First-principles data

At the TM level, YAl$_2$Ga$_6$ (P6/mmm, no. 191) shows a computed band gap of 0.00 eV.

At the HSE level, Lu$_2$BiAsO$_8$ (C2, no. 5) (+2.4% biaxial strain in the (001) plane) (remark: doubtful: the cells may differ in a second way, such as a distortion that only some of them made, so their differences needn't come from the stated change) shows a computed band gap of 3.01 eV.

According to r²SCAN, Al$_2$BN$_2$As (P3m1, no. 156) (on the lattice of Al2BN2P) has a computed band gap of 0.00 eV.

At the HSE level, SrSbS$_4$ (P$\bar{1}$, no. 2) (+3% biaxial strain in the (001) plane, other dimensions held) shows a computed band gap of 1.93 eV.

At the GGA-PBEsol level, Mg2Pt4B (Cmmm) (-3% biaxial strain in the (001) plane, other dimensions held) shows a computed band gap of 0.00 eV.

At the rMS-RPBEl level, WRe$_4$Al (F$\bar{4}$3m, no. 216) shows a computed band gap of 0.00 eV.

At the HSE level, t-Te shows a computed band gap of 0.60 eV. Experimentally, it has a band gap of 0.33 eV (0 K).

At the GGA-PBEsol level, MnCoFe$_2$ (P4/mmm, no. 123) (2 + 2 superlattice) shows a computed band gap of 0.00 eV.

At the HSE level, CuCrF6 (R-3) shows a computed band gap of 1.46 eV.

According to r²SCAN, Sr$_2$CoAuC (P4/mmm, no. 123) has a computed band gap of 0.00 eV.

At the HSE level, Sc$_2$ZrAs$_3$ (I4/mmm, no. 139) shows a computed band gap of 0.00 eV.

At the HSE06 with spin-orbit coupling level, K5Hg3Sn2Bi (Cmc21) shows a computed band gap of 0.30 eV.

According to HSE, NbCoPdSi$_2$ (I$\bar{4}$m2, no. 119) has a computed band gap of 0.00 eV.

At the HSE level, Bi$_2$GeTeO$_8$ (P$\bar{1}$, no. 2) shows a computed band gap of 4.16 eV.

At the r2SCAN+D3(BJ)-ATM level, Y$_2$CuAl$_3$ (11$\bar{2}$0) (P3m1, no. 156) (4.4 Å film) shows a computed band gap of 0.00 eV.

At the HSE level, Li$_7$FeN$_4$ (P2$_1$/m, no. 11) shows a computed band gap of 0.00 eV.

According to r2SCAN+rVV10, AgInSiSe4 (I-4) has a computed band gap of 1.69 eV.

According to r2SCAN+D3(BJ)-ATM, Sc$_2$ZnO$_4$ (R3m, no. 160) has a computed band gap of 3.22 eV.

At the HSE level, HgAl2Se2Te2 (C2) shows a computed band gap of 1.93 eV.

At the PBEsol+DMFT level, Ti4WCu3 (P4/mmm) (-4.5% biaxial strain in the (100) plane) shows a computed band gap of 0.00 eV.

According to r²SCAN, Zr$_2$GeO$_6$ (P2/c, no. 13) has a computed band gap of 4.41 eV.

According to r2SCAN+D3(BJ), BiSb$_3$O$_6$ (Pc, no. 7) has a computed band gap of 2.63 eV.

According to SCAN+rVV10, Ag$_2$TiBr$_6$ (R$\bar{3}$, no. 148) has a computed band gap of 1.10 eV.

According to B1WC, BaPdTe (F$\bar{4}$3m, no. 216) has a computed band gap of 1.61 eV.